With r2SCAN, we obtain for TaNb2C3 [P6_3/mmc] a net moment of 0.00 μB/formula unit. With r2SCAN, we obtain for FeIr [I4_1/amd] a net moment of 0.00 μB/formula unit.